## hexagonal TiNb3S6 (P6322)
r2SCAN meta-GGA results
total magnetic moment per formula unit: 1.0 μ_B

## thortveitite-type zinc pyrovanadate
HSE06 hybrid DFT results
total magnetic moment per formula unit: 0.00 μ_B

## Zr2SiSe6 (P21/c)
r2SCAN+rVV10 results
total magnetic moment per formula unit: 0.00 μ_B

## rhombohedral Ba3NiO4 (R-3c)
r2SCAN meta-GGA results
total magnetic moment per formula unit: 2.0 μ_B

## rhombohedral TiBiFe2O6 (R3)
HSE06 hybrid DFT results
remark: another spin order may be lower
total magnetic moment per formula unit: 1.00 μ_B

## Ra2VO3F3 (Cm)
r2SCAN meta-GGA results
total magnetic moment per formula unit: 0.00 μ_B

## orthorhombic sodium manganese trifluoride (NaMnF3) (Pnma)
RPBE results
remark: in its own antiferromagnetic order
total magnetic moment per formula unit: 0.00 μ_B

## Cs3SrPu2O9 (Cm)
r2SCAN+U results
total magnetic moment per formula unit: 1.00 μ_B

## rhombohedral CuTaW3Mo3S14 (R3)
r2SCAN+rVV10 results
total magnetic moment per formula unit: 0.00 μ_B

## orthorhombic SrNi3Tl3 (Pmmn)
DFT (PBE) results
total magnetic moment per formula unit: 0.00 μ_B

## trigonal iron ditelluride (FeTe2) (P-3m1)
rev-vdW-DF2 results
remark: other calculations of this phase find no net moment
total magnetic moment per formula unit: 1.00 μ_B

## half-Heusler MnRhSb
LAK results
total magnetic moment per formula unit: 3.67 μ_B